We ran DFT (r2SCAN) on a-SiZrCaON (28.1 at.% Si, 7.7 at.% Zr, 2.7 at.% Ca, 35.6 at.% O and 25.8 at.% N) (remark: a learned potential made the glass) and found that its DC dielectric constant is 9.727. We ran DFT (r2SCAN) on Ag2MnPuO6 (space group R-3) and found that its absolute value of the spin moment μ_S at the Mn site (SOC included) is 2.56 Bohr magnetons, its absolute value of the spin moment μ_S at the Pu site (SOC included) is 2.17 Bohr magnetons and its net spin magnetisation including spin-orbit coupling is 4.90 μB per formula unit. When a (10-10) slab of Cu2PtSi3 (space group P6_3/mmc) is calculated with DFT (r2SCAN), the surface formation energy is 0.02 J/m². When a vacant germanium site (Va_Ge) in Ca4GeN4 (space group P2_1/c) is calculated with r2SCAN with HSE06 band edges, the (-/2-) double acceptor level above the valence band is 2.27 eV and the (-/2-) double acceptor level below the conduction band is 0.18 eV. We ran RPA+ on r2SCAN's orbitals on interstitial magnesium diffusion in bixbyite Y2O3 (q=+2) (remark: this method missed its lab check) and found that its migration energy for three-dimensional diffusion is 1.06 eV. We ran DFT (r2SCAN) on AuNiBaP (space group P4/nmm) and found that its N(E_F) with SOC is 0.61 per eV per atom. We ran DFT (r2SCAN) on Hf4Sc2C3S3 (space group C2/c) and found that its principal component of the electric field gradient at the scandium site is -0.38 ×10²¹ V/m², its η_Q(Sc) is 0.12, its magnitude of the Sc quadrupole coupling constant is 2.05 MHz and its highest nuclear quadrupole resonance frequency of scandium is 0.438 MHz. When Rb2ZrAt6 (space group Fm-3m) is calculated with hybrid DFT (HSE06), the computed smallest direct gap is 2.10 eV, the computed band gap with SOC is 1.50 eV and the computed spin-orbit-corrected direct band-gap energy is 1.50 eV.